DFT results

PBEsol predicts that orthorhombic Pd3La3Cd2Li (Amm2) has a unit cell volume of 407.8 Å³ and a number of atoms in the cell of 18.
r2SCAN+rVV10 predicts that cubic SnIn4Se3S (Pa-3) has a unit cell volume of 2016 Å³ and a number of atoms in the cell of 72.
r2SCAN predicts that monoclinic ZnBa2S3 (C2/m) has a unit cell volume (24 atoms) of 662.9 Å³.
r2SCAN gives monoclinic W2GaNaO8 (P2/c) a unit cell volume (24 atoms) of 277.4 Å³.
r2SCAN predicts that trigonal AlMoSi (P3212) has a unit cell volume of 127.4 Å³, a number of formula units Z of 3 and a volume per atom of 14.15 Å³.
r2SCAN predicts that tetragonal Ga7SbB8F32 (I-42m) has a unit cell volume of 1527 Å³ and a number of atoms in the cell of 96.
PBE gives tetragonal Al2Y3 (P42/mnm) a unit cell volume (Z = 4) of 518.7 Å³.
MACE-MPA-0 (machine-learned potential) gives monoclinic Pt3PdSi8 (C2/m) a unit cell volume (24 atoms) of 390.8 Å³.